Calculations on Al2 La3 Si4 [C2/m, monoclinic] with r2SCAN yield an absorption cross section per particle volume (C_abs/V) for a small sphere immersed in water, 400 to 700 nm of 13 μm²/μm³ and an absorption cross section per particle volume (C_abs/V) for a small sphere immersed in water, 700 to 1350 nm of 5.0 μm²/μm³.
Calculations on In1 Ir1 Tb1 [P-62m, hexagonal] with r2SCAN yield an absorption cross section per particle volume (C_abs/V) for a small sphere immersed in water, 400 to 700 nm of 15 μm²/μm³ and an absorption cross section per particle volume (C_abs/V) for a small sphere immersed in water, 700 to 1350 nm of 5.5 μm²/μm³.
With r2SCAN, we obtain for Au3 Ba1 Mg5 [Cmcm, orthorhombic] an absorption cross section per particle volume (C_abs/V) for a small sphere immersed in water, 400 to 700 nm of 23 μm²/μm³ and an absorption cross section per particle volume (C_abs/V) for a small sphere immersed in water, 700 to 1350 nm of 4.3 μm²/μm³.
Calculations on Al3 Co1 [C2/m, monoclinic] with r2SCAN yield an absorption cross section per particle volume (C_abs/V) for a small sphere immersed in water, 400 to 700 nm of 8.4 μm²/μm³ and an absorption cross section per particle volume (C_abs/V) for a small sphere immersed in water, 700 to 1350 nm of 4.9 μm²/μm³.
Calculations on Ca4 Ge4 In3 [C2/m, monoclinic] with r2SCAN yield an absorption cross section per particle volume (C_abs/V) for a small sphere immersed in water, 400 to 700 nm of 12 μm²/μm³ and an absorption cross section per particle volume (C_abs/V) for a small sphere immersed in water, 700 to 1350 nm of 4.8 μm²/μm³.
Calculations on Ag6 Sb1 Zn1 [P4/mmm, tetragonal] with r2SCAN yield an absorption cross section per particle volume (C_abs/V) for a small sphere immersed in water, 400 to 700 nm of 22 μm²/μm³ and an absorption cross section per particle volume (C_abs/V) for a small sphere immersed in water, 700 to 1350 nm of 2.4 μm²/μm³.
With r2SCAN, we obtain for Ni2 Pt1 Sc2 [P4/mbm, tetragonal] an absorption cross section per particle volume (C_abs/V) for a small sphere immersed in water, 400 to 700 nm of 16 μm²/μm³ and an absorption cross section per particle volume (C_abs/V) for a small sphere immersed in water, 700 to 1350 nm of 5.0 μm²/μm³.
Calculations on C2 Nb4 P1 S1 [P-6m2, hexagonal] with r2SCAN yield an absorption cross section per particle volume (C_abs/V) for a small sphere immersed in water, 400 to 700 nm of 18 μm²/μm³ and an absorption cross section per particle volume (C_abs/V) for a small sphere immersed in water, 700 to 1350 nm of 4.5 μm²/μm³.
With r2SCAN, we obtain for Mg6AuGa2 [P-62m] an absorption cross section per particle volume (C_abs/V) for a small sphere immersed in water, 400 to 700 nm of 9.1 μm²/μm³ and an absorption cross section per particle volume (C_abs/V) for a small sphere immersed in water, 700 to 1350 nm of 2.7 μm²/μm³.
With r2SCAN, we obtain for Ba1 Ni2 Zn1 [R-3m, rhombohedral] an absorption cross section per particle volume (C_abs/V) for a small sphere immersed in water, 400 to 700 nm of 20 μm²/μm³ and an absorption cross section per particle volume (C_abs/V) for a small sphere immersed in water, 700 to 1350 nm of 6.2 μm²/μm³.
With r2SCAN, we obtain for BaZn4Ga2 [Cmmm] an absorption cross section per particle volume (C_abs/V) for a small sphere immersed in water, 400 to 700 nm of 11 μm²/μm³ and an absorption cross section per particle volume (C_abs/V) for a small sphere immersed in water, 700 to 1350 nm of 5.0 μm²/μm³.
With r2SCAN, we obtain for CaIrGaSn [C2/m] an absorption cross section per particle volume (C_abs/V) for a small sphere immersed in water, 400 to 700 nm of 19 μm²/μm³ and an absorption cross section per particle volume (C_abs/V) for a small sphere immersed in water, 700 to 1350 nm of 6.4 μm²/μm³.
Calculations on La4 N1 S2 Se1 [P2/m, monoclinic] with r2SCAN yield an absorption cross section per particle volume (C_abs/V) for a small sphere immersed in water, 400 to 700 nm of 21 μm²/μm³ and an absorption cross section per particle volume (C_abs/V) for a small sphere immersed in water, 700 to 1350 nm of 19 μm²/μm³.
Calculations on Al4 Au3 Ga1 La2 [P-4m2, tetragonal] with r2SCAN yield an absorption cross section per particle volume (C_abs/V) for a small sphere immersed in water, 400 to 700 nm of 17 μm²/μm³ and an absorption cross section per particle volume (C_abs/V) for a small sphere immersed in water, 700 to 1350 nm of 6.5 μm²/μm³.
With r2SCAN, we obtain for bilayer iridate Sr3Ir2O7 [I4/mmm, tetragonal] an absorption cross section per particle volume (C_abs/V) for a small sphere immersed in water, 400 to 700 nm of 5.1 μm²/μm³ and an absorption cross section per particle volume (C_abs/V) for a small sphere immersed in water, 700 to 1350 nm of 18 μm²/μm³.
With r2SCAN, we obtain for Hf1 Rh4 Sn1 Zn2 [P4/mmm, tetragonal] an absorption cross section per particle volume (C_abs/V) for a small sphere immersed in water, 400 to 700 nm of 12 μm²/μm³ and an absorption cross section per particle volume (C_abs/V) for a small sphere immersed in water, 700 to 1350 nm of 5.0 μm²/μm³.
With r2SCAN, we obtain for Pd6AuSn [C2/m] an absorption cross section per particle volume (C_abs/V) for a small sphere immersed in water, 400 to 700 nm of 19 μm²/μm³ and an absorption cross section per particle volume (C_abs/V) for a small sphere immersed in water, 700 to 1350 nm of 4.8 μm²/μm³.
With r2SCAN, we obtain for Ru2MnAl [Fm-3m] an absorption cross section per particle volume (C_abs/V) for a small sphere immersed in water, 400 to 700 nm of 9.4 μm²/μm³ and an absorption cross section per particle volume (C_abs/V) for a small sphere immersed in water, 700 to 1350 nm of 3.3 μm²/μm³.
Calculations on Sr2NiPd3Sn4 [P-4m2] with r2SCAN yield an absorption cross section per particle volume (C_abs/V) for a small sphere immersed in water, 400 to 700 nm of 35 μm²/μm³ and an absorption cross section per particle volume (C_abs/V) for a small sphere immersed in water, 700 to 1350 nm of 4.9 μm²/μm³.
With r2SCAN, we obtain for Au7 Ba2 Pd1 [P-4m2, tetragonal] an absorption cross section per particle volume (C_abs/V) for a small sphere immersed in water, 400 to 700 nm of 23 μm²/μm³ and an absorption cross section per particle volume (C_abs/V) for a small sphere immersed in water, 700 to 1350 nm of 7.8 μm²/μm³.
Calculations on Li1 Se3 Te1 Tl1 [Cmcm, orthorhombic] with r2SCAN+rVV10 yield an absorption cross section per particle volume (C_abs/V) for a small sphere immersed in water, 400 to 700 nm of 15 μm²/μm³ and an absorption cross section per particle volume (C_abs/V) for a small sphere immersed in water, 700 to 1350 nm of 2.8 μm²/μm³.
With r2SCAN, we obtain for CuAu8In2 [C2/m] an absorption cross section per particle volume (C_abs/V) for a small sphere immersed in water, 400 to 700 nm of 23 μm²/μm³ and an absorption cross section per particle volume (C_abs/V) for a small sphere immersed in water, 700 to 1350 nm of 2.1 μm²/μm³.
With r2SCAN, we obtain for La4 Mg1 Sn12 [Im-3m, cubic] an absorption cross section per particle volume (C_abs/V) for a small sphere immersed in water, 400 to 700 nm of 13 μm²/μm³ and an absorption cross section per particle volume (C_abs/V) for a small sphere immersed in water, 700 to 1350 nm of 3.1 μm²/μm³.